DFT results

compound; functional; Frohlich binding (hole) [meV]; Frohlich binding (electron) [meV]
alpha-PbO2-type F2Mg; r2SCAN meta-GGA; 989; 228